DFT results

r2SCAN meta-GGA run on Hf4TiRh5 (P4/mmm) finished: ωp = 5.33 eV, r.m.s. Fermi speed = 4.58 ×10⁵ m/s, ρ0 × λ = 8.37 ×10⁻¹⁶ Ω m², minimum plasma frequency = 3.70 eV, highest plasma frequency ωp in any direction = 5.98 eV, ρ0λ along the best axis = 6.67 ×10⁻¹⁶ Ω m²
r2SCAN meta-GGA run on Ag₂BS₄Sr (I4̄2m, No. 121) finished: ωp = 2.33 eV, r.m.s. Fermi speed = 3.13 ×10⁵ m/s, ρ0 × λ = 32.2 ×10⁻¹⁶ Ω m², minimum plasma frequency = 2.21 eV, highest plasma frequency ωp in any direction = 2.39 eV, ρ0λ along the best axis = 30.6 ×10⁻¹⁶ Ω m²